Computed values

Q: What does r²SCAN+U+rVV10 give for NH4FeCl3 (P1)?
A: The distance to the next valence band of its spin is 0.53 eV.

Task: estimate the HSE06 result for a neutral Ga-site vacancy in triclinic CuGaCl2I2 (P1) (36-atom supercell).
Answer: calculated widest gap near the Fermi level 1.570 eV, net spin moment of the cell 1 μB and largest spin moment on one atom 0.400 μB

Task: estimate the r²SCAN+rVV10 result for tetragonal CdTe2 (P-42_1m).
Answer: shear modulus 13 GPa and Young's modulus 33 GPa

Task: estimate the BEEF-vdW result for a (0001) film of Fe2Co3 (about 10 Å thick ({111} on the underlying cubic axes), with Ni for the outermost Fe).
Answer: work function 5.11 eV

Q: What does r²SCAN+rVV10 give for Rb2LaPaTe4 (P2/m)?
A: The electrons per atom (filled shells, Rb 4p) is 6.0, the band centre from the Fermi level (filled shells, Rb 4p) is -12.65 eV, the electrons per atom (filled shells, La 5d) is 1.9, the electrons per atom (filled shells, La 4f) is 0.2, the band centre from the Fermi level (filled shells, La 4f) is -2.60 eV and the electrons per atom (filled shells, Pa 6d) is 2.4.

Q: What does r²SCAN give for the 99Ru Mössbauer parameters of tetragonal Nb14VRu (P4/mmm)?
A: The isomer shift against Ru metal (Ru) is 0.05 mm/s, the quadrupole coupling (Ru) is 0.14 mm/s, the field gradient Vzz (Ru) is 1.82 ×10²¹ V/m² and the field gradient's asymmetry (Ru) is 0.00.

Task: estimate the r²SCAN+U result for rhombohedral NiMnF6 (R-3).
Answer: magnetisation 0.64 T
In the lab, NiMnF6 (R-3) shows a saturation moment per atom of 0.569 μB (LiSbF6 type, 4.2 K, magnetization vs 1/H).

Q: What does HSE06 give for ScMnF5 (C2/c)?
A: The mean electron effective mass is 0.70 m_e.